Calculated properties

Crystal  Symmetry  Case  Theory  Remark  Zero phonon line (hole capture at charge 0) [eV]  Relaxation energy (hole capture at charge 0) [eV]  Mean phonon energy (hole capture at charge 0) [meV]  Lower bound on the Huang Rhys factor (hole capture at charge 0)  Classical barrier to nonradiative capture (hole capture at charge 0) [eV]  Emission peak if radiative (hole capture at charge 0) [eV]
monoclinic V2O3(SeO3)2  P21/c, #14  F dopant on an O site, reduced coordinates (0.06, 0.54, 0.84), position 4e  r²SCAN+rVV10 with HSE06 band edges  further charges may be stable  2.60  0.70  77  9.1  1.29  1.90